First-principles data

We ran r2SCAN+rVV10 on C5H9LuN2O8 [C2221] and found that its bulk modulus is 49 GPa. We ran r2SCAN on Sc2InSe [R-3m] and found that its bulk modulus is 75 GPa. When Fe3 Ir2 Rh1 [Cmmm, orthorhombic] is calculated with r2SCAN, the bulk modulus is 243 GPa. When ordered Ba0.5Sr0.5InSn [P6_3/mmc, hexagonal] is calculated with r2SCAN, the bulk modulus is 37 GPa. When Ca3 Co3 N5 [P-1, triclinic] is calculated with r2SCAN, the bulk modulus is 116 GPa. We ran r2SCAN on O41 Ru12 Tl12 [Imm2, orthorhombic] and found that its bulk modulus is 162 GPa. When Mg1 Nb4 O10 [P1, triclinic] is calculated with r2SCAN, the bulk modulus is 162 GPa. When Be3Al2Si6O18 beryl is calculated with r2SCAN, Reuss's bound at 300 K, the bulk modulus is 182 GPa. As measured, it has a bulk modulus of 170 GPa (beryl, single crystal, isothermal, single-crystal XRD compression).